DFT results

Calculations on RhPt (space group P4/mmm) with PBEsol+DMFT yield a γ of 9.724 mJ/(mol K²).
Calculations on Zn3CuS4 (zinc copper sulfide) (space group P-43m) (+3% uniaxial strain along [111]) with PBEsol+DMFT yield a γ of 8.112 mJ/(mol K²).
Calculations on Ti2TaNbC3 (titanium tantalum niobium carbide) (space group Cm) with PBEsol+DMFT yield a γ of 5.348 mJ/(mol K²).
With PBEsol+DMFT, we obtain for Sc2Co3Ir3B4 (scandium cobalt iridium boride) (space group P6/mmm) (+2.25% shear strain between [1-100] and [0001]) a γ of 28.58 mJ/(mol K²).
With PBEsol+DMFT, we obtain for Ta2V3 (space group Fmmm) (at 8 GPa) a γ of 18.645 mJ/(mol K²).
With PBEsol+DMFT, we obtain for the (110) surface of RuFe2Al3 (space group P4/mmm) (4.1 Å film) a γ of 106.32 mJ/(mol K²).
With PBEsol+DMFT, we obtain for Co3InN (space group Pm-3m) (on the lattice of Co3PdN) a γ of 32.460 mJ/(mol K²).
With PBEsol+DMFT, we obtain for VCrGaC (vanadium chromium gallium carbide) (space group P63mc) a γ of 8.764 mJ/(mol K²).
With PBEsol+DMFT, we obtain for ZrTaCoSi2 (zirconium tantalum cobalt silicide) (space group F222) a γ of 25.415 mJ/(mol K²).
Calculations on the (010) surface of TiSi (titanium silicide) (space group Cmcm) (4.7 Å film) with PBEsol+DMFT yield a γ of 3.980 mJ/(mol K²).
With PBEsol+DMFT, we obtain for the Pd-Sn compound Pd3Sn (space group I4/mmm) a γ of 2.844 mJ/(mol K²).
With PBEsol+DMFT, we obtain for MoVSe4 (molybdenum vanadium selenide) (space group Pm) a γ of 9.846 mJ/(mol K²).